When P1 S2 Sc4 Se1 (P2/m) is calculated with r²SCAN, the nearest neighbours (Sc–S) is 2.57 Å, the nearest neighbours (Sc–P) is 2.59 Å and the nearest neighbours (Sc–Se) is 2.73 Å.
We ran r²SCAN on Ge1 Ni1 Pt1 (P4/nmm) and found that its energy of formation is -0.37 eV/atom.
We ran r²SCAN on O3 Pb1 Ti1 (P2$_{1}$/c) and found that its field gradient Vzz (Pb) is 16.2 ×10²¹ V/m², its field gradient's asymmetry (Pb) is 0.59, its field gradient Vzz (Ti) is 4.02 ×10²¹ V/m², its field gradient's asymmetry (Ti) is 0.64, its quadrupole coupling size (Ti) is 24.0 MHz and its highest NQR line (Ti) is 4.92 MHz.
When Fe1 Pt1 Si2 (Pmn2$_{1}$) is calculated with r²SCAN, the calculated band gap is 0.00 eV.
When KNaPaI6 (P-31c) is calculated with r2SCAN+rVV10, the mean Bader charge (K) is 0.84 e, the mean Bader charge (Na) is 0.87 e, the mean Bader charge (Pa) is 2.13 e and the mean Bader charge (I) is -0.64 e.
When Fe on Te's site in Bi6TeO12 (R-3) is calculated with r2SCAN+rVV10 with HSE06 band edges (remark: further charges may be stable), the transition level above valence band (-2/-3) is 1.51 eV, the transition level below conduction band (-2/-3) is 2.01 eV and the transition level above valence band (-3/-5) is 2.76 eV.
We ran r²SCAN on B3 Ti1 W1 (Cmcm) and found that its bulk modulus is 306 GPa.
We ran r2SCAN+rVV10 on CH$_{3}$KO$_{4}$S (P2$_{1}$/c) and found that its electron mass (at 4° from [101]) is 0.69 m_e, its electron mass (along b) is 0.75 m_e and its electron mass (at 17° from [10−1]) is 2.2 m_e.
When As3 P1 Sn2 Zn2 (C2) is calculated with r²SCAN, the r2SCAN gap without the coupling is 0.59 eV.
When F6 Pu1 V1 (C2/m) is calculated with r2SCAN+U, the electrons per atom (filled shells, Pu 6d) is 0.8, the band centre from the valence band top (filled shells, Pu 6d) is -5.85 eV, the electrons per atom (filled shells, Pu 5f) is 5.2, the band centre from the valence band top (filled shells, Pu 5f) is -0.44 eV, the electrons per atom (filled shells, V 3d) is 2.9 and the band centre from the valence band top (filled shells, V 3d) is -2.99 eV.
When the CuInO$_{2}$(11$\bar{2}$0)/AlAs(100) interface is calculated with r2SCAN+rVV10, the work of separation is 1.75 J/m², the shortest distance across is 1.77 Å and the interface dipole is -1.10 eV.
We ran r2SCAN+rVV10 on Rb5PtAs2 (P63/mmc) and found that its field gradient Vzz (As) is -6.37 ×10²¹ V/m², its field gradient's asymmetry (As) is 0.00, its quadrupole coupling size (As) is 47.9 MHz and its highest NQR line (As) is 24.0 MHz.
When the neutral Hf vacancy ($\mathrm{V_{Hf}}$) (13-fold site) in Bi4 Hf5 (I4/m) (supercell of 27 atoms, under bismuth-rich conditions) is calculated with MACE-MPA-0 (machine-learned potential), the defect formation energy is 1.06 eV.
We ran r²SCAN on Ba1 Co2 S3 (Cmcm) and found that its hole mass (along c) is 0.88 m_e, its hole mass (along b) is 3.5 m_e and its hole mass (along a) is 5.2 m_e.
When Ag3 Se2 Ta1 Te2 (Cmm2) is calculated with r2SCAN+rVV10, the mean on site force constant (Ag) is 73 N/m, the mean on site force constant (Ta) is 280 N/m, the mean on site force constant (Te) is 128 N/m and the mean on site force constant (Se) is 141 N/m.
When brownmillerite Sr$_{2}$Mn$_{2}$O$_{5}$ (Ima2) is calculated with r2SCAN+U, the Curie Weiss temperature is -41 K.
When a substitutional F impurity at the O site ($\mathrm{F_{O}}$) in O5 Si1 Sr1 Ti1 (C2/c) (crystallographic site 4e at (0, 0.06, 0.25), synthesis conditions most favoring the defect) is calculated with r2SCAN with HSE06 band edges (remark: further charges may be stable; Its formation energy is below zero at every Fermi level, so either the crystal takes up this defect in bulk, or a competing phase that would limit it isn't listed), the formation energy with Fermi level in mid gap is -1.75 eV.
We ran r2SCAN with HSE06 band edges on a substitutional Al impurity at the Zn site ($\mathrm{Al_{Zn}}$) in Ba2 N2 Zn1 (I4/mmm) and found that its unpaired electrons (charge +1) is 0.00 and its unpaired electrons (charge 0) is 1.
We ran r²SCAN on Hf3 N2 O3 (Cm) and found that its electron Frohlich coupling is 2.28, its electron polaron binding is 190 meV, its hole Frohlich coupling is 2.47, its hole polaron binding is 207 meV and its mean longitudinal polar phonon is 82 meV.
We ran r2SCAN+U on Ca2 Fe1 O4 (Pbam) and found that its spin polarisation of current is 100 %.
When a substitutional Co impurity at the Al site ($\mathrm{Co_{Al}}$) in Al2 C3 N6 (R$\bar{3}$c) is calculated with r2SCAN with HSE06 band edges, the transition level above valence band (+1/0) is 0.70 eV, the transition level below conduction band (+1/0) is 3.47 eV, the transition level above valence band (0/-1) is 2.21 eV and the transition level below conduction band (0/-1) is 1.96 eV.
When the (110) surface of Cl1 O2 Sb1 Sr1 (P2$_{1}$/m) (10.5 Å slab) is calculated with r2SCAN+rVV10, the surface energy is 0.51 J/m2.
We ran r2SCAN+rVV10 on monolayer MoTe2 on Cr(100) (remark: the sheet didn't stay whole) and found that its unrelaxed work of separation is 1.90 J/m², its spacing is 2.36 Å, its work function of the contact is 4.14 eV and its change of vacuum level on adding the sheet is 0.156 eV.
When distorted-rutile NbO$_{2}$ (I4$_{1}$/a) is calculated with HSE06, the calculated band gap is 1.50 eV. In the lab, it shows a band gap of 0.88 eV.